Computed values

At the r²SCAN+rVV10 level, In5As3S3 (Pmm2) shows a lattice thermal conductivity in its best direction at 300 K by the Boltzmann equation in r2SCAN of 6.33 W/(m K). According to r²SCAN, SrSc4Si5O17 (P21/m) has a rms displacement at 298 K (Si, a) of 0.062 Å, a rms displacement at 298 K (Si, b) of 0.065 Å, a rms displacement at 298 K (Si, c) of 0.062 Å, a rms displacement at 298 K (O, a) of 0.085 Å, a rms displacement at 298 K (O, b) of 0.087 Å and a rms displacement at 298 K (O, c) of 0.087 Å. At the r²SCAN+rVV10 level, amorphous Ge22Sb20Te33Se25 (remark: a learned potential made the glass; its conductivities tend to be high) shows a Cahill-Pohl minimum thermal conductivity at 300 K of 0.26 W/(m K), a Cahill-Pohl minimum thermal conductivity at high temperature of 0.26 W/(m K), a longitudinal speed of sound of 2.29 km/s and a transverse speed of sound of 1.23 km/s. At the r²SCAN+rVV10 level, C10H18N2O7Zn (P-1) shows a mean electron effective mass of 5.80 electron masses.